Computed values

formula	symmetry	theory	m_e* (lightest direction) [m_0]	largest principal electron effective mass [m_0]	electron density-of-states effective mass [m_0]	effective density of states for electrons at T = 300 K [cm^-3]	hole effective mass m_p* [m_0]	minimum hole effective mass over all directions [m_0]
Cu2GeS3	No. 44	HSE06 + SOC	0.18	0.54	0.71	1.5e+19	0.58	0.25